We ran DD-RSH-CAM on the point defect Vac<sub>Br</sub> in Br1 H1 K2 O1 (P2<sub>1</sub>/m) and found that its (0/+) thermodynamic transition level above the valence band edge is 5.88 eV, its (0/+) thermodynamic transition level below the conduction band edge is 1.84 eV, its (−/0) thermodynamic transition level above the valence band edge is 7.15 eV and its (−/0) thermodynamic transition level below the conduction band edge is 0.57 eV.
We ran r2SCAN on Ba1 Ga1 Pd1 (C2/m) and found that its spectral width of the hyperbolic regime is 0.00 eV and its average interband dielectric loss factor ε″ over the 800–2500 nm band is 30.
When the point defect Ba<sub>i</sub> in Ba2 Hf3 O8 (C2/m) is calculated with r2SCAN with HSE06 band edges, the unpaired-spin count for q = +2 is 0.00 and the unpaired-spin count for q = +1 is 1.
We ran r2SCAN on Mg2 Pt5 Sb1 (Pbam) and found that its real part of the dielectric function at 633 nm is -11 and its imaginary dielectric function ε<sub>2</sub>(633 nm) is 36.
When Ba1 Pd4 Zn8 (I4/mmm) is calculated with r2SCAN, the plasma frequency ω<sub>p</sub> is 5.25 eV, the RMS Fermi velocity is 6.81 ×10⁵ m/s, the ρ<sub>0</sub> × λ is 12.9 ×10⁻¹⁶ Ω m², the lowest plasma frequency ω<sub>p</sub> is 3.53 eV, the ω<sub>p</sub>,max is 5.92 eV and the ρ<sub>0λ</sub> along the best axis is 10.4 ×10⁻¹⁶ Ω m².
When the (10-10) surface plane of Mn3 Se6 Si2 (P-31c) is calculated with r2SCAN, the γ<sub>surf</sub> is 0.41 J/m^2.
We ran r2SCAN on MoPd3Pt3 (P63/m) and found that its Mo 4d projected DOS at the Fermi level (states/eV per Mo atom) is 1.00, its Pd 4d projected DOS at the Fermi level (states/eV per Pd atom) is 0.57 and its Pt 5d projected DOS at the Fermi level (states/eV per Pt atom) is 0.42.
We ran r2SCAN on Ba5 In1 (P4/mmm) (uniaxially strained by -1% along [100]) and found that its mean atomic volume is 56.7 A^3/atom.
When a random solid solution of ZnTi<sub>x</sub>Ge<sub>1−x</sub>O<sub>3</sub> (x = 0.875) (R-3) is calculated with r2SCAN, the mean atomic volume is 10.2 A^3/atom.
When HfAs (Fm-3m) is calculated with r2SCAN, the volumetric mass density is 10.70 g/cm^3, the decomposition energy ΔE<sub>d</sub> (compound minus competing phases) is 94 meV atom⁻¹, the E<sub>coh</sub> is 5.67 eV per atom and the electronic density of states at the Fermi level N(E<sub>F</sub>) is 0.45 per eV per atom.
We ran r2SCAN with HSE06 band edges on the point defect O<sub>i</sub> in orthorhombic perovskite YScO<sub>3</sub> (in the growth limit that most favours this defect) and found that its formation energy ΔE<sub>f</sub> with the Fermi level at the center of the bandgap is 1.00 eV.
We ran r2SCAN on ordered Mg<sub>0.5</sub>Hg<sub>0.5</sub>S (P-4m2) and found that its one-dimensional r.m.s. amplitude of vibration of magnesium atoms at 298 K is 0.130 Å, its one-dimensional r.m.s. amplitude of vibration of mercury atoms at 298 K is 0.170 Å and its one-dimensional r.m.s. amplitude of vibration of sulfur atoms at 298 K is 0.127 Å.